Computed values

[r²SCAN+SOC] LaPtO3 (C2/m, #12): valence-band spin splitting Δ_v = 0.00 meV, spin-splitting parameter α of the valence band = 0.00 eV Å, spin splitting Δ_CB = 0.00 meV, spin-splitting parameter α of the conduction band = 0.00 eV Å